crystal	space group	method	maximum e_33 over all directions [C m⁻²]	max. longitudinal piezo coefficient d [pC/N]	largest shear piezoelectric modulus d [pC/N]	magnitude of the hydrostatic piezoelectric coefficient d_h [pC/N]	maximum longitudinal g coefficient [mV m/N]	largest electromechanical coupling k_t² [%]
Tl2ZnI4	P21	r²SCAN+rVV10 and r²SCAN	0.31	15.9	16.2	8.7	134	3.4
AgTaP2O6(P2O7)	P212121	r²SCAN	0.11	2.3	7.4	0.0	30.8	0.2
Sc3GaO6	Cmc21	r²SCAN	0.59	3.6	9.0	0.5	24.1	0.9
ordered Cd0.5Zn0.5S	P3m1	r²SCAN	0.34	7.5	13.5	1.1	91.5	1.5